Calculated properties

Ta3Mn3N (space group #109) was studied in r2SCAN meta-GGA, where its log moment slope with log volume equals 2.02 and its hydrostatic bulk modulus equals 168 GPa.
Within r2SCAN+U, mangangordonite (MnAl2(PO4)2(OH)2·8H2O) is found to have a log moment slope with log volume of 0.00 and a hydrostatic bulk modulus of 56.5 GPa.
Within r2SCAN meta-GGA, Pr2B5 (space group #15) (remark: 4f moments left out) is found to have a log moment slope with log volume of 2.37 and a hydrostatic bulk modulus of 115 GPa.
Within r2SCAN meta-GGA, shandite Co3In2S2 is found to have a log moment slope with log volume of 2.56 and a hydrostatic bulk modulus of 87.4 GPa.